DFT results

| crystal | space group | functional | orbital moments (spins along [1 0 0.98], Ce) [μB] | orbital moments (spins along b, Ce) [μB] |
|---|---|---|---|---|
| CeMnCl6 | C2/m | r2SCAN + SOC | -0.085 | -0.052 |